Computed values

compound & space group & case & functional & κL ∥ a (within one 100 nm grain) [W m-1 K-1] & grain-interior phonon thermal conductivity parallel to b at 100 nm grain size [W m-1 K-1] & κL along c in a single 100 nm grain [W m-1 K-1] \\
\hline
Sb2AsSe2 & C2/m & at 600 K & r2SCAN+rVV10 & 0.33 & 1.5 & 0.42 \\
monoclinic CeCa4N4 & C2/m & temperature: 300 K & r2SCAN & 2.5 & 4.5 & 2.2 \\
Cu2Al2TeS3 & C2 & at 300 K & r2SCAN & 2.5 & 2.1 & 2.3 \\